Crystal & Symmetry & Method & Result & lab value \\
\hline
hexagonal WSi2 & P6_222, #180 & Boltzmann equation in r2SCAN & wave-like tunneling fraction of the lattice thermal conductivity at 300 K from the Boltzmann transport equation with r2SCAN 1.54 %; lattice thermal conductivity anisotropy ratio κ_max/κ_min at 300 K (BTE, r2SCAN) 1.42; worst-direction phonon thermal conductivity k_ph at 300 K (Boltzmann transport, r2SCAN) 12.61 W/(m K); mean ratio of phonon line width to phonon frequency at 300 K (DFT-BTE, r2SCAN) 0.72 %; directionally averaged lattice thermal conductivity κ_L at 300 K from the r2SCAN phonon BTE 14.37 W/(m K); average lattice thermal conductivity at 300 K for a grain size of 20 nm (r2SCAN) 4.56 W/(m K) & WSi2 (tetragonal, I4/mmm): thermal conductivity 45 W/(m K) \\
Fe5Ir & Cmmm, #65 & PBEsol+DMFT at 600 K with a fixed double counting, paramagnetic & DMFT spectral gap in the paramagnetic state 0.0 eV; largest DMFT instantaneous local moment m_inst along the spin quantisation axis 2.58 μB; largest long-lived local moment along one axis in paramagnetic DMFT 2.22 μB & - \\